crystal; space group; theory; result
rhombohedral Na3In3IrO8 (sodium indium iridium oxide); R-3m; DFT-r2SCAN; "Bader volume averaged over Na sites 8.1 Å³; Bader volume averaged over In sites 12.3 Å³; Bader volume averaged over Ir sites 12.5 Å³; Bader volume averaged over O sites 14.9 Å³"
rhombohedral Sc-Ni-Cu-Ag compound Sc4NiCu2Ag; R-3m; DFT-r2SCAN; "Bader volume averaged over Sc sites 11.5 Å³; Bader volume averaged over Ni sites 23.2 Å³; Bader volume averaged over Cu sites 21.8 Å³; Bader volume averaged over Ag sites 25.7 Å³"
monoclinic Pd-Pt-Ag compound Pd2Pt4Ag; C2/m; DFT-r2SCAN; "Bader volume averaged over Pd sites 14.6 Å³; Bader volume averaged over Pt sites 16.1 Å³; Bader volume averaged over Ag sites 14.1 Å³"
MgGa2Te3Se; P1; r2SCAN+rVV10; "Bader volume averaged over Mg sites 7.5 Å³; Bader volume averaged over Ga sites 17.2 Å³; Bader volume averaged over Te sites 44.1 Å³; Bader volume averaged over Se sites 37.1 Å³"
hexagonal Nd3Co11B4 (neodymium cobalt boride); P6/mmm; DFT-r2SCAN; "Bader volume averaged over Nd sites 17.0 Å³; Bader volume averaged over Co sites 12.3 Å³; Bader volume averaged over B sites 8.5 Å³"
tetragonal Fe-Au compound FeAu8; I4/mmm; DFT-r2SCAN; "Bader volume averaged over Fe sites 11.2 Å³; Bader volume averaged over Au sites 17.9 Å³"
trigonal Pb2AtBr3; P3m1; r2SCAN+rVV10; "Bader volume averaged over Pb sites 26.2 Å³; Bader volume averaged over At sites 51.4 Å³; Bader volume averaged over Br sites 39.5 Å³"
rhombohedral Cs2RbAu3Sb2 (cesium rubidium gold antimonide); R-3m; r2SCAN+rVV10; "Bader volume averaged over Cs sites 36.4 Å³; Bader volume averaged over Rb sites 33.5 Å³; Bader volume averaged over Au sites 31.2 Å³; Bader volume averaged over Sb sites 41.2 Å³"
monoclinic ZnF2·2H2O; C2/m; r2SCAN+rVV10; "Bader volume averaged over Zn sites 8.5 Å³; Bader volume averaged over O sites 15.4 Å³; Bader volume averaged over H sites 1.5 Å³; Bader volume averaged over F sites 13.5 Å³"
hexagonal TiV2B6 (titanium vanadium boride); P6/mmm; DFT-r2SCAN; "Bader volume averaged over Ti sites 7.9 Å³; Bader volume averaged over V sites 8.2 Å³; Bader volume averaged over B sites 7.9 Å³"
Sc8FeCo2; C2/m; DFT-r2SCAN; "Bader volume averaged over Sc sites 13.8 Å³; Bader volume averaged over Fe sites 36.5 Å³; Bader volume averaged over Co sites 32.2 Å³"
tetragonal Sr-Pd-Zn-Sn compound Sr2Pd4Zn3Sn; P-4m2; DFT-r2SCAN; "Bader volume averaged over Sr sites 18.8 Å³; Bader volume averaged over Pd sites 23.8 Å³; Bader volume averaged over Zn sites 16.4 Å³; Bader volume averaged over Sn sites 22.9 Å³"
orthorhombic La-Ag-Au compound La3Ag9Au2; Immm; DFT-r2SCAN; "Bader volume averaged over La sites 23.2 Å³; Bader volume averaged over Ag sites 21.2 Å³; Bader volume averaged over Au sites 24.3 Å³"
orthorhombic Eu-Pd-Au-In compound Eu2PdAuIn4; Amm2; DFT-r2SCAN; "Bader volume averaged over Eu sites 21.2 Å³; Bader volume averaged over Pd sites 23.9 Å³; Bader volume averaged over Au sites 27.1 Å³; Bader volume averaged over In sites 24.9 Å³"
orthorhombic Ca-Pt-Sn compound Ca3Pt2Sn7; Cmmm; DFT-r2SCAN; "Bader volume averaged over Ca sites 15.3 Å³; Bader volume averaged over Pt sites 28.9 Å³; Bader volume averaged over Sn sites 29.1 Å³"
C14H10CdN12S2; C2/c; r2SCAN+rVV10; "Bader volume averaged over Cd sites 15.4 Å³; Bader volume averaged over C sites 9.5 Å³; Bader volume averaged over N sites 15.4 Å³; Bader volume averaged over H sites 6.1 Å³; Bader volume averaged over S sites 29.9 Å³"